Computed values

PET-MAD-S 1.6 (machine-learned potential) gives tetragonal YRu2Si2 (I4/mmm, tetragonal) a unit-cell volume (Z = 2) of 164.2 Å³ and a volume per atom of 16.42 Å³. SevenNet-l3i5 (machine-learned potential) gives Pb2ZrSnO6 (P4mm) a unit cell volume of 147.2 Å³ and a number of formula units Z of 1. Stillinger-Weber (force field) predicts that trigonal Zn2SSe (P3m1, trigonal) has a unit cell volume of 85.70 Å³ and a number of formula units Z of 1. r2SCAN meta-GGA predicts that tetragonal WMn3Pt12 (P4/mmm, tetragonal) has a volume of the conventional unit cell (Z = 1) of 241.1 Å³ and a volume per atom of 15.07 Å³.